DFT results

KSbB2O6 [Cc, No. 9], holes by HSE06 + spin-orbit coupling → thermoelectric power (TEP) at 600 K with doping of 1e+18 per cubic centimetre 772 uV/K, thermoelectric power (TEP) at 600 K with doping of 1e+19 per cubic centimetre 573 uV/K, thermoelectric power (TEP) at 600 K with doping of 1e+20 per cubic centimetre 375 uV/K, thermoelectric power (TEP) at 600 K with doping of 1e+21 per cubic centimetre 177 uV/K
Li3Pu2ZrS6 (lithium plutonium zirconium sulfide) [C2/m, No. 12] by r²SCAN → ωp 0.65 eV, square root of the mean-square Fermi velocity 0.96 ×10⁵ m/s, product of electrical resistivity ρ and carrier mean free path λ 139 ×10⁻¹⁶ Ω m², minimum plasma frequency 0.44 eV, maximum plasma frequency 0.74 eV, electrical resistivity times electron mean free path (ρ·λ) for transport along the best axis 110 ×10⁻¹⁶ Ω m²
MgP4 [P21/c] by r²SCAN → bulk modulus B0 64 GPa
RbCaBrCl2 [P4/mmm, No. 123] by r²SCAN+rVV10 shifted to the HSE06 gap → direct absorption onset at α = 1 μm⁻¹ 6.24 eV, theoretical absorption onset relative to the band gap 0.31 eV, direct absorption onset at α = 10 μm⁻¹ 6.78 eV, direct optical absorption coefficient α at λ = 589 nm 0.00 per μm, theoretical maximum power conversion efficiency of a 0.5 μm thick solar cell from direct absorption 0.0 %
TlSrCrCl6 [P-31c] by r²SCAN+U+rVV10 → Cl quadrupolar coupling constant CQ (absolute value) 22.8 MHz, highest-frequency Cl NQR line 11.7 MHz
Ti-Sn compound Ti2Sn [P6_3/mmc, No. 194], T = 300 K by r²SCAN (remark: metallic, and in good metals electrons carry most of the heat; the lattice part leaves out scattering by electrons, so may be too high) → κL 13 W m-1 K-1, monoisotopic lattice thermal conductivity 13 W m-1 K-1, κph with boundary scattering for 100 nm grains 8.5 W m-1 K-1, thermal diffusivity of the lattice 5.9 mm²/s, CV/V 2.12 MJ/(m³ K), Cv-weighted anharmonic phonon linewidth as % of frequency 0.82
Ba2CuGe3 [Fmmm] by r²SCAN → volume-normalised absorption cross-section of a small spherical particle in water over 400–700 nm 13 μm²/μm³, volume-normalised absorption cross-section of a small spherical particle in water over 700–1350 nm 5.2 μm²/μm³
Sr2MgBN3 [P4/mmm] by vdW-DF3-opt2 → frequency of the lowest Γ-point optical mode (negative values denote imaginary frequencies) -193.5 cm-1